| formula | symmetry | system | functional | result |
|---|---|---|---|---|
| Sn2CdBeP4 | I-4, No. 82 | - | HSE06 | complexity factor of the holes in HSE06 1.2; hole mass in HSE06, in the lightest direction 0.39 mₑ; hole mass in HSE06, in the heaviest direction 0.48 mₑ; least vertical distance from the holes' band to the next, near its edge, in HSE06 0.06 eV; assured complexity factor of the holes in HSE06 1.2; assured density-of-states mass of the holes in HSE06 0.47 mₑ |
| Bi2Sr4Te | I-42d, No. 122 | carriers: both | HSE06 | complexity factor of the holes in HSE06 0.8; assured complexity factor of the holes in HSE06 0.8; least vertical distance from the holes' band to the next, near its edge, in HSE06 0.11 eV; greater of the two carriers' density-of-states masses in HSE06 0.24 mₑ |